r²SCAN+rVV10 run on C10H14N3NaO5S (P-1, #2) finished: hole DOS effective mass = 13 m_e, NV (300 K) = 1.2e+21 cm⁻³, energy separation between the two highest valence bands = 0.03 eV
r²SCAN run on Ti4Ir3RhSb4 (P-43m, #215) finished: aggregate compressional wave velocity VP = 5.160 km s⁻¹, polycrystalline shear wave velocity = 2.663 km s⁻¹, Debye temperature from elastic constants = 331.4 K
r²SCAN run on ordered K1.5Na0.5Mo0.5W0.5O4 (P3m1, #156) finished: formation energy per atom = -2.31 eV/atom
r²SCAN+D3(BJ)-ATM run on Sc3Te4 (C2/m, #12), (001) slab, 12.6 Å film (remark: doubtful: it includes the strain energy of another functional's geometry) finished: surface energy γ = 1.09 J/m²
r²SCAN+U run on CoRhTeO6 (P-31c, #163) finished: main component Vzz of the EFG tensor at Co = 8.78 ×10²¹ V/m², electric field gradient asymmetry η at the cobalt nucleus = 0.00, magnitude of the Co quadrupole coupling constant = 89.2 MHz, maximum cobalt nuclear quadrupole resonance (NQR) frequency = 19.1 MHz, main component Vzz of the EFG tensor at Rh = 6.22 ×10²¹ V/m², electric field gradient asymmetry η at the rhodium nucleus = 0.01
r²SCAN run on CsGeSbTe3 (P21/m, #11) finished: Eg (r2SCAN, no SOC) = 0.77 eV
r²SCAN+U run on Rb2MgNiF6 (P4/mmm) finished: m*_DOS (electrons) = 23 m_e, electron effective density of states (Nc) at room temperature = 2.8e+21 cm⁻³, energy separation to the next conduction band of the same spin = 0.00 eV, hole effective mass mp* = 18 m_e, hole DOS effective mass = 20 m_e, NV (300 K) = 2.3e+21 cm⁻³
r²SCAN run on LiMgF3 (R3c, #161) finished: m*_DOS (electrons) = 0.62 m_e, electron effective density of states (Nc) at room temperature = 1.2e+19 cm⁻³, E_CB2 − E_CB1 = 4.36 eV, hole effective mass mp* = 7.5 m_e, hole DOS effective mass = 10 m_e, NV (300 K) = 8e+20 cm⁻³